Computed values

PbSi₃Ge₄ in Cm, monoclinic by DFT-r2SCAN → unit-cell volume 375.7 Å³, number of atoms in the cell 16
SnCu₂ in P4/nmm, tetragonal by DFT-r2SCAN → unit cell volume 94.14 Å³, number of atoms in the cell 6
Ga₂CO in P6̄m2, hexagonal by MACE-MPA-0 (machine-learned potential) → unit cell volume 49.25 Å³, number of atoms in the cell 4
Cd₆Se₄TeS in C222, orthorhombic by PET-OMat-S (machine-learned potential) → unit cell volume (24 atoms) 725.6 Å³
famatinite-type In₀.₂₅Ga₀.₇₅N by DFT-PBEsol → volume of the conventional unit cell 196.8 Å³, number of atoms in the cell 16, volume per atom 12.30 Å³
AgRuCoScSr in P2₁/m, monoclinic by DFT-r2SCAN → volume of the unit cell 890.0 Å³, number of atoms in the cell 40
BaNiGa3 in I4mm by DFT-r2SCAN → cell volume V (Z = 2) 206.9 Å³
Al₂SrSi₂ in I4/mmm, tetragonal by DFT-r2SCAN → volume of the conventional unit cell (Z = 2) 213.4 Å³